Task: estimate the r2SCAN result for Ir2Ni2W3 (space group Cmmm).
Answer: DOS at the Fermi level (SOC included) 0.56 per eV per atom and cohesive energy including spin-orbit coupling 6.52 eV per atom

Task: estimate the r2SCAN result for a slab cut parallel to the (110) plane of BiAuSr2 (thickness ≈ 8 Å, As substituted for the outermost Bi).
Answer: VBM depth below vacuum 3.01 eV

Q: What does HSE06 give for a random alloy of Cd0.25Zn0.75GeAs2 (space group I-42d)?
A: The energy gap to the conduction band edge at the zone-boundary point k = (0.5, 0.5, 0) is 1.30 eV.

Q: What does r2SCAN give for RhMnTaTi (space group P4mm)?
A: The average Bader charge of Ti is 1.33 e, the average Bader charge of Ta is 0.86 e, the average Bader charge of Mn is -0.83 e and the average Bader charge of Rh is -1.36 e.